In2AlAs3 in P3m1 was studied in DFT (LDA), where its unit cell volume equals 154.4 Å³ and its number of atoms in the cell equals 6. Ni2MnS6 in C2/m was studied in r2SCAN+rVV10, where its conventional cell volume (Z = 2) equals 317.0 Å³. Within DFT (r2SCAN), CaNi2Bi2 in P4/nmm is found to have a conventional cell volume (10 atoms) of 217.7 Å³. Within PET-MAD-S 1.6 (machine-learned potential), sodium hexafluorohafnate in P-62m is found to have a unit-cell volume (9 atoms) of 99.20 Å³.